SrAl (Pmmn) | r2SCAN | resistivity times mean free path along worst axis: 78.1 ×10⁻¹⁶ Ω m² | spin polarisation of current: 12 %
Sr8La (I4/mmm) | r2SCAN | electrons outside the atoms per formula unit: 0.04
rhombohedral GeSb2Te4 | r²SCAN with spin–orbit coupling (remark: The undoped crystal's own electrons and holes change the coefficient by 10 μV/K or more up to 10¹⁸ per cm³ at 300 K, up to 10¹⁹ at 600 K and up to 10²⁰ at 900 K, and the second set's often at heavier doping and lower temperature too. Those values hang on the gap, and on giving electrons and holes the same relaxation time. r2SCAN usually makes a gap too narrow. HSE06 gives these bands a gap of 0.21 eV) | undoped Seebeck coefficient (a, 300 K): 19 μV/K | undoped Seebeck coefficient (a, 600 K): 39 μV/K | undoped Seebeck coefficient (a, 900 K): 26 μV/K | undoped Seebeck coefficient (c, 300 K): 44 μV/K | undoped Seebeck coefficient (c, 600 K): 213 μV/K | undoped Seebeck coefficient (c, 900 K): 165 μV/K
zinc-blende ZnSe (F-43m), +3% uniaxial strain along [001], other dimensions held | HSE06 | computed smallest direct gap: 2.250 eV [lab value: unstrained ZnSe (F-43m): band gap 2.58 eV (298 K)]
Zn4Ga4Al (I4/mmm) | r2SCAN | nearest neighbours (Zn–Zn): 2.72 Å | nearest neighbours (Ga–Ga): 2.79 Å | nearest neighbours (Ga–Al): 2.82 Å
Ca3Ga2N4 (C2/c), Tb atom occupying a Ca lattice site, Wyckoff 4e, x = 0, y = 0.1, z = 0.25 | r²SCAN with HSE06 band edges (remark: 4f levels left out) | transition level above valence band (+1/-1): 2.85 eV | transition level below conduction band (+1/-1): 0.33 eV
YBiO3 (C2/m), electron transport | r²SCAN with spin–orbit coupling | highest power factor over relaxation time (300 K): 8.7 ×10¹⁰ W/(m K² s) | highest power factor over relaxation time (600 K): 21 ×10¹⁰ W/(m K² s) | highest power factor over relaxation time (900 K): 36 ×10¹⁰ W/(m K² s)
MoFe2Ni9 (P4/mmm) | r2SCAN | electrons per atom (filled shells, Mo 4d): 5.4 | band centre from the Fermi level (filled shells, Mo 4d): -3.67 eV | electrons per atom (filled shells, Fe 3d): 6.5 | band centre from the Fermi level (filled shells, Fe 3d): -3.93 eV | electrons per atom (filled shells, Ni 3d): 8.8 | band centre from the Fermi level (filled shells, Ni 3d): -2.47 eV
CaMnB4 (Cmmm) | r2SCAN | net moment: 0.0 μB per atom
LaCuF6 (R-3m) | r2SCAN | electron density of states mass: 21 m_e | effective density of conduction states at 300 K: 2.4e+21 per cm³ | distance to the next conduction band of its spin: 0.00 eV | hole mass: 8.2 m_e | hole density of states mass: 23 m_e | effective density of valence states at 300 K: 2.7e+21 per cm³
Ge substituting for Si at the TiN(001)/Si(001) interface, 1.35×10¹⁴ atoms/cm² | r2SCAN (remark: an idealized interface; this method failed its lab check) | electron barrier: 0.53 eV | hole barrier: 0.25 eV
MoTeS (R3m) | r2SCAN | refractive indices for light polarised (across c): 4.270 | refractive indices for light polarised (along c): 2.777